We ran PBEsol on Ca₂ZnPtN (No. 123) and found that its conventional cell volume (5 atoms) is 88.21 Å³ and its volume per atom is 17.64 Å³.

We ran SCAN+rVV10 on Fr₂KYI₆ (No. 225) and found that its conventional cell volume is 1975 Å³ and its number of atoms in the cell is 40.

When Ge₅S₃Se₂ (No. 166) is calculated with HSE06, the conventional cell volume (hexagonal axes) is 619.2 Å³ and the number of formula units Z is 3.

When CdSnSSe (No. 25) is calculated with rVV10, the conventional cell volume is 203.9 Å³, the number of atoms in the cell is 8 and the volume per atom is 25.48 Å³.